First-principles data

Crystal	Symmetry	Method	Result
ScGaBr₄	C2/m, #12	r2SCAN+rVV10	calculated monolayer band gap 1.50 eV; calculated monolayer direct band gap 1.50 eV
CmI₃	R3̄, #148	DFT-HSE06	calculated monolayer band gap 4.03 eV
C2H5LiS	P21/c	r2SCAN+rVV10	calculated monolayer band gap 3.79 eV; calculated monolayer direct band gap 3.79 eV
GdSeAt	Pmmn, #59	DFT-HSE06	calculated monolayer band gap 3.09 eV